{"compound": "B2 LiPd", "method": "DFT-PBEsol", "unit cell volume [Å³]": 25.80, "number of formula units Z": 1}
{"compound": "Ba6La2Al4O15", "space_group": "Cmc2_1", "method": "DFT (r2SCAN)", "unit cell volume (108 atoms) [Å³]": 1671}
{"compound": "Ti3NbC2N2", "space_group": "R3m", "method": "DFT (r2SCAN)", "unit cell volume (hexagonal axes) [Å³]": 242.9, "number of atoms in the cell": 24}
{"compound": "V5RuGe2", "space_group": "P-4m2", "method": "hybrid DFT (HSE06)", "unit cell volume (Z = 1) [Å³]": 103.9, "volume per atom [Å³]": 12.98}
{"compound": "WS2 (tungsten disulfide)", "space_group": "P6_3/mmc", "method": "LDA+SOC", "unit cell volume [Å³]": 102.9, "number of formula units Z": 2}
{"compound": "CaAl2C2", "space_group": "P-3m1", "method": "SevenNet-l3i5 (machine-learned potential)", "unit cell volume (5 atoms) [Å³]": 66.18, "volume per atom [Å³]": 13.24}
{"compound": "Nb2VTe4", "space_group": "P2_1/m", "method": "r2SCAN+rVV10", "unit cell volume [Å³]": 362.6, "number of formula units Z": 2, "volume per atom [Å³]": 25.90}
{"compound": "V2FePt5", "space_group": "P-4m2", "method": "DFT-PBEsol", "remark": "doubtful", "unit cell volume [Å³]": 111.9, "number of atoms in the cell": 8}
{"compound": "BaSr3Cu2As2O2", "space_group": "Pm", "method": "MACE-MPA-0 (machine-learned potential)", "unit cell volume [Å³]": 223.9, "number of formula units Z": 1}
{"compound": "ZrPtSe4", "space_group": "P2/m", "method": "PET-OMAD-S+D3(BJ) (machine-learned potential)", "unit cell volume [Å³]": 123.4, "number of atoms in the cell": 6}
{"compound": "Ca4MgCdP2As2", "space_group": "Cm", "method": "PET-MAD-S 1.6 (machine-learned potential)", "unit cell volume [Å³]": 490.0, "number of atoms in the cell": 20, "volume per atom [Å³]": 24.50}
{"compound": "γ-triphosphorus pentanitride", "space_group": "Imm2", "method": "DFT (LDA)", "unit cell volume (Z = 2) [Å³]": 145.6}
{"compound": "Sc2O2Te", "space_group": "I4/mmm", "method": "LAK", "unit cell volume (10 atoms) [Å³]": 168.2}
{"compound": "Sc2Ni2GeTe", "space_group": "R3m", "method": "DFT (r2SCAN)", "unit cell volume (hexagonal axes, Z = 3) [Å³]": 318.1}
{"compound": "CuAgAl2S3Te", "space_group": "P1", "method": "PET-MAD-S 1.6 (machine-learned potential)", "unit cell volume (8 atoms) [Å³]": 174.1, "volume per atom [Å³]": 21.76}
{"compound": "NaYSe2", "space_group": "R-3m", "method": "DFT-PBEsol", "unit cell volume (hexagonal axes, Z = 3) [Å³]": 299.1}
{"compound": "Fe3Ge", "space_group": "Pmmn", "method": "DFT (r2SCAN)", "unit cell volume [Å³]": 98.64, "number of formula units Z": 2, "volume per atom [Å³]": 12.33}
{"compound": "Ga2AlP3", "space_group": "I-4m2", "method": "DFT-PBE", "unit cell volume (Z = 2) [Å³]": 251.4}
{"compound": "PdZnF6", "space_group": "R-3", "method": "optB88-vdW", "unit cell volume (hexagonal axes, Z = 3) [Å³]": 288.6}
{"compound": "ZrNb2Mo", "space_group": "P4/mmm", "method": "DFT-PBEsol", "unit cell volume [Å³]": 71.75, "number of atoms in the cell": 4}
{"compound": "MgBe5NiO8", "space_group": "Immm", "method": "MACE-MPA-0+D3(BJ) (machine-learned potential)", "remark": "doubtful: it relaxed to a cell whose proportions differ from the given one's by over 8%", "unit cell volume (Z = 2) [Å³]": 218.2}
{"compound": "Rb2CuVS4", "space_group": "Fddd", "method": "hybrid DFT (HSE06)", "unit cell volume (64 atoms) [Å³]": 1766, "volume per atom [Å³]": 27.59}
{"compound": "MgHf3N4", "space_group": "Pm-3m", "method": "DFT-PBEsol", "unit cell volume (Z = 1) [Å³]": 89.12}
{"compound": "BiO2 (bismuth dioxide)", "space_group": "C2/c", "method": "DFT (LDA)", "unit cell volume (24 atoms) [Å³]": 334.0, "volume per atom [Å³]": 13.92}